tetragonal Sn3Mg5Ge2P10 (#82), light: 450, lifetime: 1, gap: HSE06, bands: semilocal / a photovoltaic cell's simulation (drift-diffusion, with HSE06's gap and AMSET on r2SCAN's bands) / cell efficiency under the laser at 450 nm: 56.2 % / open-circuit voltage under the laser at 450 nm: 1.77 V / short-circuit current per watt under the laser at 450 nm: 360 mA/W / fill factor under the laser at 450 nm: 88 %